Computed values

trirutile Cr$_{2}$MoO$_{6}$ was studied in r2SCAN+U, where its unit-cell volume (18 atoms) equals 185.8 Å³ and its volume per atom equals 10.32 Å³.
Within DFT (PBE), NaMo$_{3}$S$_{3}$ [P6$_{3}$/m, hexagonal] is found to have a unit-cell volume (14 atoms) of 278.7 Å³.